Computed values

| compound | space group | system | method | remark | result |
|---|---|---|---|---|---|
| CuSnAsS₄ | Imma | CB electrons | HSE06 with spin–orbit coupling | - | peak relaxation-time-normalized power factor at 300 K 5.1 ×10¹⁰ W/(m K² s); peak relaxation-time-normalized power factor at 600 K 15 ×10¹⁰ W/(m K² s); peak relaxation-time-normalized power factor at 900 K 26 ×10¹⁰ W/(m K² s) |
| ZrGe₂O₆ | C2/c | substitutional Cl on the O site, Wyckoff position 8f (0.13, 0.49, 0.95) | r2SCAN with HSE06 band edges | - | full width at half maximum of the emission band at 300 K for hole capture at charge -1 0.72 eV |
| BeGa₂O₄ | I-42d | - | r2SCAN, Reuss's bound at 300 K | - | r2SCAN Reuss-averaged bulk modulus at 300 K 146.5 GPa |
| Ba2Rh4BiSb3 | P-4m2 | - | r²SCAN | - | average QTAIM charge of Ba 1.27 e; average QTAIM charge of Rh -0.68 e; average QTAIM charge of Bi 0.15 e; average QTAIM charge of Sb 0.01 e |
| Ba2Rh4SnSb3 | P-4m2 | - | r²SCAN | - | number of 5p electrons per barium atom in filled states 6.0; band center ε_5p − E_F of occupied Ba states -13.26 eV; number of 4d electrons per rhodium atom in filled states 8.6; band center ε_4d − E_F of occupied Rh states -2.33 eV; number of 5s electrons per tin atom in filled states 1.5; band center ε_5s − E_F of occupied Sn states -7.48 eV |
| RbThBS₄ | P2₁/m | - | r²SCAN | - | number of 4p electrons per rubidium atom in filled states 6.0; occupied Rb 4p band center relative to the valence band maximum -10.26 eV; number of 6d electrons per thorium atom in filled states 2.2; number of 5f electrons per thorium atom in filled states 0.6; occupied Th 5f band center relative to the valence band maximum -1.46 eV; number of 2p electrons per boron atom in filled states 2.3 |
| Ba2SrZn | P4/mmm | - | r²SCAN | - | modulus of rigidity 9.4 GPa; E 23.1 GPa; Poisson's ratio ν 0.23; ρ 3.75 g/cm3; bulk modulus B 14.4 GPa; A_U 0.19 |
| Zn₃Bi₄Sb₂ | P-1 | - | r2SCAN+rVV10 | - | formation energy 0.1 eV per atom |
| ScPtPdIn | F-43m | - | r²SCAN | without LO-TO splitting | highest optical phonon frequency at Γ 216 cm^-1 |
| Sr₄Rh₃P | Pmm2 | - | r²SCAN | - | bulk elastic modulus 47 GPa |
| CaRu₂Ge₂ | Fddd | - | r²SCAN | - | imaginary part of the dielectric constant due to interband transitions at 0.5 eV 29; imaginary part of the dielectric constant due to interband transitions at 0.75 eV 23; imaginary part of the dielectric constant due to interband transitions at 1 eV 22; imaginary part of the dielectric constant due to interband transitions at 1.25 eV 22; imaginary part of the dielectric constant due to interband transitions at 1.5 eV 15; imaginary part of the dielectric constant due to interband transitions at 2 eV 13 |
| CsTaB₂O₆ | Pmn2₁ | Cs-site vacancy, under the most favorable growth conditions for the defect | r2SCAN with HSE06 band edges | further charges may be stable | formation energy for E_F in the middle of the band gap 0.72 eV |
| YTe₃ | Cmcm | - | r2SCAN+D4 | - | barrier height for layer gliding 3.31 meV/Å²; energy barrier for interlayer sliding at the more resistant gap if two exist 3.31 meV/Å² |
| NiCuAl | Amm2 | constrained to the NiCuGa lattice | SevenNet-l3i5 (machine-learned potential) | - | lowest ω_opt(Γ) (< 0 if imaginary) 58.37 cm^-1 |
| Ti₄Cr₂C₃As₃ | C2/c | - | r²SCAN | - | plasma energy ħω_p 1.37 eV; RMS Fermi velocity 1.20 ×10⁵ m/s; bulk resistivity × electron mean free path 37.7 ×10⁻¹⁶ Ω m²; minimum plasma frequency 1.35 eV; max. plasma freq. 1.39 eV; electrical resistivity times electron mean free path (ρ·λ) for transport along the best axis 37.0 ×10⁻¹⁶ Ω m² |
| MnCr₂Se₂S₂ | F-43m | T/K = 300 | r²SCAN | - | 50% quantile of the κ_L-weighted phonon frequency distribution for a 100 nm grain size 62 cm^-1; 90% quantile of the κ_L-weighted phonon frequency distribution for a 100 nm grain size 145 cm^-1 |